First-principles data

compound  space group  case  method  remark  result
Sr2BiScO6  P21/c  Eu_Sr  r2SCAN with HSE06 band edges  -  (+1/0) level relative to the valence band maximum 2.66 eV; (+1/0) level's depth below the conduction band minimum 1.05 eV; (0/−2) level relative to the valence band maximum 3.17 eV; (0/−2) level's depth below the conduction band minimum 0.54 eV; (−2/−3) level relative to the valence band maximum 3.30 eV; (−2/−3) level's depth below the conduction band minimum 0.41 eV
amorphous SnO2  -  O vacancy, mean over sites  DFT (r2SCAN)  the same calculation in HSE06 failed its lab check; a learned potential made the glass  (+2/0) level relative to the valence band maximum 1.61 eV
BaMgO2  Cmcm  Cl_O, site 4c at 0 0.69 0.25  r2SCAN with HSE06 band edges  further charges may be stable  (+1/0) level relative to the valence band maximum 4.66 eV; (+1/0) level's depth below the conduction band minimum 0.03 eV
Rb2CuTaSe4  Fddd  F_Se  r2SCAN+rVV10 with HSE06 band edges  -  (+1/0) level relative to the valence band maximum 1.70 eV; (+1/0) level's depth below the conduction band minimum 1.21 eV; (0/−1) level relative to the valence band maximum 2.46 eV; (0/−1) level's depth below the conduction band minimum 0.44 eV
silver zinc phosphate  P21/c  Mn_Zn  r2SCAN with HSE06 band edges  further charges may be stable  (+1/0) level relative to the valence band maximum 0.96 eV; (+1/0) level's depth below the conduction band minimum 2.64 eV
cadmium selenide  P63mc  Se_Cd, site 2a at 0 0 0  DD-RSH-CAM  further charges may be stable  (+2/+1) level relative to the valence band maximum 0.46 eV; (+2/+1) level's depth below the conduction band minimum 1.60 eV; (+1/0) level relative to the valence band maximum 0.82 eV; (+1/0) level's depth below the conduction band minimum 1.24 eV; (0/−2) level relative to the valence band maximum 2.02 eV; (0/−2) level's depth below the conduction band minimum 0.03 eV
Na2HgO2  I4/mmm  O_i  r2SCAN with HSE06 band edges  -  (0/−1) level relative to the valence band maximum 1.39 eV; (0/−1) level's depth below the conduction band minimum 1.57 eV; (−1/−2) level relative to the valence band maximum 2.30 eV; (−1/−2) level's depth below the conduction band minimum 0.65 eV
alpha-silver antimony sulfide  C2/c  Eu_Ag, site 4e at 0 0.49 0.25  r2SCAN with HSE06 band edges  further charges may be stable  (+1/0) level relative to the valence band maximum 1.71 eV; (+1/0) level's depth below the conduction band minimum 0.41 eV
Sr2CaWO6  P21/c  La_Ca  r2SCAN with HSE06 band edges  further charges may be stable  (+1/0) level relative to the valence band maximum 4.06 eV; (+1/0) level's depth below the conduction band minimum 0.56 eV
K8At5Br3  R-3m  Sr_K, site 6c at 0 0 0.26  r2SCAN+rVV10 with HSE06 band edges  -  (+1/0) level relative to the valence band maximum 3.85 eV; (+1/0) level's depth below the conduction band minimum 0.16 eV
CaGa2As2  R-3m  N_As  r2SCAN with HSE06 band edges  further charges may be stable  (0/−2) level relative to the valence band maximum 0.21 eV; (0/−2) level's depth below the conduction band minimum 0.18 eV
C6H4N4O3Zn  P21/c  H vacancy, site 4e at 0.47 0.63 0.23  r2SCAN+rVV10 with HSE06 band edges  further charges may be stable  (+1/0) level relative to the valence band maximum 2.35 eV; (+1/0) level's depth below the conduction band minimum 1.87 eV; (0/−1) level relative to the valence band maximum 2.71 eV; (0/−1) level's depth below the conduction band minimum 1.52 eV
Li6Ho(BO3)3  P21/c  V_O, site 4e at 0.41 0.55 0.32  r2SCAN with HSE06 band edges  4f levels left out  (−1/−2) level relative to the valence band maximum 6.57 eV; (−1/−2) level's depth below the conduction band minimum 0.02 eV
Mg2InSbN4  Pmn21  Zn on In's site  hybrid DFT (HSE06)  -  (+2/0) level relative to the valence band maximum 0.30 eV; (+2/0) level's depth below the conduction band minimum 1.94 eV; (0/−1) level relative to the valence band maximum 0.66 eV; (0/−1) level's depth below the conduction band minimum 1.58 eV
amorphous AlN  -  Mo on Al's site, mean over sites  DFT (r2SCAN)  the same calculation in HSE06 failed its lab check in oxides; a learned potential made the glass  (+3/+2) level relative to the valence band maximum -0.15 eV; (+2/+1) level relative to the valence band maximum 0.64 eV; (+1/0) level relative to the valence band maximum 1.58 eV; (0/−1) level relative to the valence band maximum 2.21 eV
HgCd2O3  R-3m  F_O, site 3b at 0 0 0.5  hybrid DFT (HSE06)  further charges may be stable  (+1/0) level relative to the valence band maximum 1.30 eV; (+1/0) level's depth below the conduction band minimum 0.02 eV
BiSb3Te6  R-3m  H_i  hybrid DFT (HSE06)  -  (+1/−1) level relative to the valence band maximum 0.41 eV; (+1/−1) level's depth below the conduction band minimum 0.11 eV
PbUO2(SeO3)2  Pmc21  interstitial H  DD-RSH-CAM  -  (+1/0) level relative to the valence band maximum 1.94 eV; (+1/0) level's depth below the conduction band minimum 3.44 eV
KNa2P3O9  P-1  Cl on O's site, site 2i at 0.39 0.11 0.23  hybrid DFT (HSE06)  -  (+1/−1) level relative to the valence band maximum 4.55 eV; (+1/−1) level's depth below the conduction band minimum 2.60 eV
Mg4TiN4  P-1  Cr on Mg's site, site 2i at 0.25 0.74 0.5  hybrid DFT (HSE06)  -  (+2/+1) level relative to the valence band maximum 1.02 eV; (+2/+1) level's depth below the conduction band minimum 1.76 eV; (+1/0) level relative to the valence band maximum 2.11 eV; (+1/0) level's depth below the conduction band minimum 0.67 eV
BaSi2O5  C2/c  C on O's site, site 8f at 0.24 0.44 0.78  hybrid DFT (HSE06)  -  (−1/−2) level relative to the valence band maximum 5.07 eV; (−1/−2) level's depth below the conduction band minimum 1.51 eV
Ca2ZnN2  I4/mmm  N vacancy  DD-RSH-CAM  further charges may be stable  (+1/0) level relative to the valence band maximum 2.02 eV; (+1/0) level's depth below the conduction band minimum 0.08 eV
Rb2AgNbS4  Fddd  Rb_Ag  r2SCAN+rVV10 with HSE06 band edges  -  (+1/0) level relative to the valence band maximum 0.39 eV; (+1/0) level's depth below the conduction band minimum 2.74 eV
ordered CuGaTe0.5S1.5  C2  V_Cu  DD-RSH-CAM  -  (0/−1) level relative to the valence band maximum 0.05 eV; (0/−1) level's depth below the conduction band minimum 2.18 eV